Computed values

When MoNbLi2O4 (P-6m2) is calculated with r2SCAN, the formation energy is -2.2 eV per atom.
We ran r2SCAN on ZnCuEuP2 (P3m1) and found that its density is 6.14 g cm⁻³, its energy relative to competing phases is 17 meV atom⁻¹, its cohesive energy E_c is 3.64 eV per atom and its electronic density of states at the Fermi level N(E_F) is 0.62 per eV per atom.
When the (001) surface of KNaSe (Pnma) (8.8 Å film) is calculated with WC (remark: doubtful: it includes the strain energy of another functional's geometry), the surface energy per unit area is 0.3 J m⁻².
We ran VASP (PBEsol with hybrid band edges) on MoS2 containing 10^20.67 Nb atoms/cm³, grown at 1100 °C and anion richness 0.85 (0 = anion-poor, 1 = anion-rich) (remark: an upper limit) and found that its log₁₀(compensating charge density/cm⁻³) is 12.
We ran r2SCAN+U+rVV10 on Ruddlesden–Popper Co2Sr3O5Cl2 and found that its magnetization M is 0.3 μ_B/atom.
When Al3P2N (Imm2) is calculated with PET-MAD-S 1.6 (machine-learned potential) (remark: without LO-TO splitting), the maximum zone-center phonon frequency (no LO-TO splitting) is 658 1/cm.
When FeNiRbF6 (Pmmm) is calculated with r2SCAN+U, the calculated direct band gap is 2.95 eV.
When Pd2LiB (R-3m) is calculated with r2SCAN, the density is 6.95 g cm⁻³, the energy relative to competing phases is 158 meV atom⁻¹, the cohesive energy E_c is 4.23 eV per atom and the electronic density of states at the Fermi level N(E_F) is 0.20 per eV per atom.